DFT results

With GFN1-xTB (tight binding), we obtain for rock salt indium arsenide (-1% (001) biaxial strain) an energy relative to the unstrained cell of 3.713 meV/atom and a mean in-plane stress, positive in tension of -3.074 GPa.